Crystal; Symmetry; Functional; Result
HfMoC₂; R-3m, No. 166; r2SCAN meta-GGA; "cell volume V (hexagonal axes) 135.4 Å³; number of atoms in the cell 12"
Li6TaNbS8; F-43m; r2SCAN meta-GGA; "cell volume V 1787 Å³; number of formula units Z 4"